Calculations on the magnesium zinc oxide MgZn<sub>3</sub>O<sub>4</sub> [Amm2] with PBEsol+D3(BJ) yield a volume of the unit cell of 194.2 Å³ and a number of formula units Z of 2.